Computed values

Q: What does r²SCAN+rVV10 give for Sc5Sb4S in R-3m?
A: The unit cell volume (hexagonal axes, 30 atoms) is 705.9 Å³.

Task: estimate the r²SCAN+rVV10 result for PH7ClF3 in P1.
Answer: cell volume V (Z = 1) 129.4 Å³